Crystal & Symmetry & Theory & Mean discharge potential against lithium with a lower cut-off of 1.5 V [V] & Lithium storage capacity with a lower cutoff voltage of 1.5 V [mAh/g] & ΔV/V0 after Li uptake to a lower cutoff of 1.5 V [%] \\
\hline
MnAlF7 & P2_1/c & r2SCAN+U & 3.38 & 499 & 23 \\